Calculated properties

formula & method & remark & E$_{form}$ [eV/atom] \\
\hline
a-Si-Sc-Al-O-N (cation ratio Si:Sc:Al = 79:13:8, N/(N+O) = 0.26) & r²SCAN & a learned potential made the glass & -2.456 \\
a-Si-La-O-N (cation ratio Si:La = 63:37, N/(N+O) = 0.15) & r²SCAN & a learned potential made the glass & -2.926 \\